Task: estimate the revPBE result for trimanganese silicide (Mn3Si) in Fm-3m, no. 225.
Answer: volume of the unit cell (Z = 4) 183.0 Å³ and volume per atom 11.44 Å³

Task: estimate the HSEsol result for Ca3SeS2 in I4/mmm, no. 139.
Answer: unit cell volume 281.9 Å³ and number of atoms in the cell 12

Q: What does HSE06 give for ZrHfMo in P3m1?
A: The unit cell volume is 59.15 Å³, the number of formula units Z is 1 and the volume per atom is 19.72 Å³.

Task: estimate the r2SCAN result for GeSi3 in R3m, no. 160.
Answer: unit-cell volume (hexagonal axes) 497.4 Å³, number of formula units Z 6 and volume per atom 20.73 Å³

Q: What does PBEsol give for In2GaAl3As6 in P3m1, no. 156?
A: The unit cell volume is 294.1 Å³ and the number of atoms in the cell is 12.

Task: estimate the r2SCAN+rVV10 result for MgNb2O4 in R3m, no. 160.
Answer: unit cell volume (hexagonal axes) 229.3 Å³, number of formula units Z 3 and volume per atom 10.92 Å³

Q: What does r2SCAN give for Gd3Pt13Pb2 in Imm2, no. 44?
A: The volume of the unit cell is 663.5 Å³ and the number of formula units Z is 2.

Q: What does r2SCAN+rVV10 give for C8H12CuN6O6 in P-1?
A: The cell volume V (Z = 1) is 315.2 Å³.

Q: What does HSEsol give for ZnGaPS in Pca2_1, no. 29?
A: The volume of the unit cell is 314.7 Å³, the number of atoms in the cell is 16 and the volume per atom is 19.67 Å³.

Task: estimate the rigid-ion Morse (force field) result for Ti2Sn3O10 in Cmmm, no. 65.
Answer: unit cell volume 680.7 Å³ and number of atoms in the cell 60

Task: estimate the r2SCAN result for CaAg4Ga2 in P4_2/mnm, no. 136.
Answer: conventional cell volume (14 atoms) 271.0 Å³

Q: What does PBEsol give for KTlCl2 in P4/mmm, no. 123?
A: The cell volume V is 122.9 Å³ and the number of formula units Z is 1.

Task: estimate the PBE+D3 result for c-boron arsenide.
Answer: cell volume 109.5 Å³ and number of atoms in the cell 8

Q: What does N12 give for LaS2 in Immm?
A: The volume of the unit cell (Z = 4) is 307.5 Å³.

Q: What does PBEsol give for silver lead pyrophosphate (Ag2PbP2O7) in P-1, no. 2?
A: The conventional cell volume is 329.0 Å³ and the number of formula units Z is 2.

Q: What does r2SCAN+rVV10 give for Li2Zn2W2O9 in P-3c1, no. 165?
A: The volume of the unit cell (30 atoms) is 318.3 Å³ and the volume per atom is 10.61 Å³.

Task: estimate the r2SCAN result for AlTa2O6 in Cmmm.
Answer: cell volume V 385.9 Å³ and number of atoms in the cell 36

Task: estimate the r2SCAN+U result for SrCoGe2O6 in C2/c.
Answer: unit cell volume 504.4 Å³ and number of atoms in the cell 40

Task: estimate the PBE result for CrTiVN3 in P3m1 (remark: doubtful).
Answer: unit cell volume 106.9 Å³ and number of atoms in the cell 12

Q: What does r2SCANh give for Be7Cd8SnGe16P32 in I-4, no. 82?
A: The cell volume V is 2587 Å³, the number of formula units Z is 2 and the volume per atom is 20.21 Å³.

Task: estimate the SevenNet-0 (machine-learned potential) result for Mg3GeS4 in I-42m, no. 121.
Answer: volume of the conventional unit cell (16 atoms) 391.4 Å³ and volume per atom 24.46 Å³

Task: estimate the GFN1-xTB (tight binding) result for Co4GeSi3 in R3, no. 146.
Answer: cell volume (hexagonal axes) 278.2 Å³ and number of formula units Z 3

Q: What does r2SCAN give for Mg2Pd3As in C2/m, no. 12?
A: The volume of the conventional unit cell is 186.9 Å³, the number of atoms in the cell is 12 and the volume per atom is 15.57 Å³.

Task: estimate the r2SCAN+rVV10 result for SnCl3F in C222_1, no. 20.
Answer: unit-cell volume (Z = 4) 555.8 Å³

Q: What does r2SCAN give for Ta2V3Os in P6_3/mmc, no. 194?
A: The unit cell volume (12 atoms) is 181.3 Å³.

Q: What does SevenNet-l3i5+D3(BJ) (machine-learned potential) give for C18H16S2 in P2_1/c, no. 14?
A: The cell volume V is 712.5 Å³ and the number of formula units Z is 2.

Task: estimate the MACE-MPA-0 (machine-learned potential) result for tungsten phosphide (WP) in P-6m2, no. 187.
Answer: volume of the conventional unit cell (2 atoms) 28.77 Å³

Task: estimate the r2SCAN result for ScCoC2 in P4/nmm, no. 129.
Answer: cell volume 80.00 Å³ and number of atoms in the cell 8

Task: estimate the PBEsol result for SbIr7 in Fm-3m, no. 225.
Answer: volume of the unit cell 469.2 Å³ and number of formula units Z 4

Q: What does vdW-DF-cx give for Hf2CuAl3 in R-3m?
A: The unit cell volume (hexagonal axes, Z = 3) is 293.8 Å³.

Task: estimate the r2SCAN result for Co3AlSi5 in C2/c, no. 15.
Answer: cell volume V 463.0 Å³ and number of atoms in the cell 36

Q: What does PBEsol give for HgInGaTe4 in Aem2, no. 39?
A: The conventional cell volume (28 atoms) is 914.3 Å³.